DFT results

Crystal & Symmetry & Method & Result \\
\hline
K$_5$(AsO$_4$)F$_2$ & Amm2, No. 38 & r2SCAN & nearest neighbours (As–O) 1.70 Å; nearest neighbours (K–F) 2.59 Å; nearest neighbours (K–O) 2.59 Å \\
Rb2CuNiCl6 & I4/mmm & r2SCAN+U & nearest neighbours (Cu–Cl) 2.30 Å; nearest neighbours (Ni–Cl) 2.30 Å; nearest neighbours (Rb–Cl) 3.41 Å \\